Task: estimate the r2SCAN+U+rVV10 result for orthorhombic NaAgMnBr4 (Imma).
Answer: cell volume V 775.6 Å³, number of atoms in the cell 28 and volume per atom 27.70 Å³

Task: estimate the r2SCAN+U result for monoclinic VPO4·H2O (C2/c).
Answer: cell volume V 350.3 Å³ and number of atoms in the cell 36

Q: What does Stillinger-Weber (force field) give for trigonal HgZnSeTe (P3m1)?
A: The cell volume V is 112.9 Å³, the number of atoms in the cell is 4 and the volume per atom is 28.22 Å³.

Task: estimate the SevenNet-0 (machine-learned potential) result for orthorhombic Sr2Ca2Sb2O (Imm2).
Answer: cell volume V 399.9 Å³, number of formula units Z 2 and volume per atom 28.57 Å³

Task: estimate the LDA result for hexagonal Ga2SbCl (P-6m2).
Answer: cell volume V (Z = 2) 206.6 Å³

Q: What does PBE give for AgBiP2S6 (P-1) (remark: it relaxed far from the starting structure)?
A: The cell volume V is 497.0 Å³, the number of atoms in the cell is 20 and the volume per atom is 24.85 Å³.

Task: estimate the rev-vdW-DF2 result for monoclinic Hf4Si3Ge (P2/m) (remark: doubtful).
Answer: cell volume V 144.2 Å³ and number of formula units Z 1

Task: estimate the optB86b-vdW result for Zn2ScAlS5 (P3m1).
Answer: cell volume V 180.0 Å³ and number of atoms in the cell 9